At the r²SCAN+rVV10 level, NaNi2As2 [I4/mmm] shows a net magnetic moment per f.u. of 0.00 Bohr magnetons.
At the r2SCAN meta-GGA level, Fe3GeAs2 [P-62m] shows a total magnetic moment per formula unit of 2.32 μB.
According to r2SCAN meta-GGA, Mn<sub>5</sub>AgGe<sub>4</sub> [Pmm2] has a total spin moment of 0.00 μB/formula unit.
At the r2SCAN meta-GGA level, BaCaS<sub>2</sub> [R-3m] shows a total magnetic moment per formula unit of 0.00 μB.
According to r2SCAN meta-GGA, Li<sub>6</sub>TiSi<sub>2</sub>O<sub>9</sub> [Cmc2<sub>1</sub>] has a magnetic moment of 0.00 μB per formula unit.
According to GGA-PBE, TiVO<sub>4</sub> [P-42<sub>1</sub>m] (remark: other calculations of this phase find no net moment) has a magnetic moment of 1.00 μB per formula unit.
According to r²SCAN+rVV10, CsGaC<sub>9</sub>Te<sub>2</sub> [Fmmm] has a total magnetic moment of 0.00 μB/formula unit.
According to r2SCAN meta-GGA, B1 HfC has a magnetic moment of 0.00 μB per formula unit.
At the r²SCAN+U level, Cu<sub>2</sub>Be<sub>5</sub>SiO<sub>8</sub> [P2/m] shows a magnetic moment per formula unit of 0.00 μB.
At the r2SCAN meta-GGA level, Pd<sub>3</sub>Pt<sub>3</sub>BBi<sub>2</sub> [P-62m] shows a net magnetic moment per f.u. of 0.00 Bohr magnetons.
According to r2SCAN meta-GGA, SrSiF<sub>6</sub> [Fm-3m] has a total magnetic moment per formula unit of 0.00 μB.
At the vdW-DF-cx level, pilsenite (Bi4Te3) [R-3m] shows a net magnetic moment of 0.00 μB per formula unit.
At the r2SCAN meta-GGA level, Ti<sub>2</sub>FePt<sub>2</sub>CuAl<sub>2</sub> [P-4m2] shows a net magnetic moment of 0.00 μB/formula unit.
At the r2SCAN meta-GGA level, GeIr<sub>2</sub>O<sub>5</sub> [P1] (remark: the magnetic order is undecided) shows a total spin moment of 0.05 μB/formula unit.
According to r2SCAN meta-GGA, PaMnH5 [Immm] has a net magnetic moment of 0.09 μB/formula unit.
According to r2SCAN meta-GGA, BaSrMg<sub>2</sub>Rh [Pmmn] has a total magnetic moment of 0.00 μB/formula unit.
At the r2SCAN meta-GGA level, LiPrPtSn [Cmc2<sub>1</sub>] (remark: 4f moments left out) shows a net magnetic moment of 0.00 μB per formula unit.
According to r²SCAN+rVV10, CaAgUCl<sub>6</sub> [P-3] has a total magnetic moment of 3.00 μB per formula unit.
According to r²SCAN+rVV10, Na<sub>2</sub>Pt(OH)<sub>6</sub> [P-3] has a net moment of 0.00 μB/formula unit.
At the r²SCAN+rVV10 level, α-ZnC<sub>2</sub>O<sub>4</sub>·2H<sub>2</sub>O shows a total spin moment of 0.00 μB per formula unit.
According to vdW-DF-cx, Rb<sub>2</sub>KRh<sub>2</sub>I<sub>9</sub> [P-3m1] has a net magnetisation of 0.00 μB per formula unit.
At the PBE+U level, TlCr5Se8 [C2/m] shows a total magnetic moment per formula unit of 15.00 μB.
At the r2SCAN meta-GGA level, Zr3MoN6 [Ia-3] shows a magnetic moment of 0.00 μB/formula unit.
At the r2SCAN meta-GGA level, Ba<sub>4</sub>PbBi<sub>2</sub>O<sub>10</sub> [I4/mmm] shows a total magnetic moment of 0.00 μB per formula unit.
According to SOGGA11, Ba<sub>2</sub>RhZnSe<sub>6</sub> [Fm-3m] (remark: another spin order may be lower) has a net magnetic moment of 1.03 μB per formula unit.
At the GGA-PBE level, Sc<sub>3</sub>Ir<sub>9</sub>B<sub>4</sub> [R-3m] shows a magnetic moment of 0.78 μB per formula unit.
At the GGA-PBE level, rutile VO2 [P42/mnm] shows a total magnetic moment of 1.00 μB/formula unit.
At the r2SCAN meta-GGA level, VHfZrNbO8 [I-4] (remark: another spin order may be lower) shows a total spin moment of 2.00 μB per formula unit.
At the r2SCAN meta-GGA level, BeSb2 [P-3m1] shows a net magnetic moment per f.u. of 0.00 Bohr magnetons.
According to r²SCAN+rVV10, Sc<sub>2</sub>Te<sub>2</sub>Se [P3<sub>1</sub>12] has a magnetic moment of 0.00 μB/formula unit.
At the r2SCAN meta-GGA level, ErNbC<sub>2</sub> [R-3m] (remark: another spin order may be lower) shows a net magnetic moment of 2.95 μB/formula unit.
According to BEEF-vdW, Sc2MnNi2 [Immm] (remark: not the ground state) has a net magnetic moment of 3.23 μB per formula unit.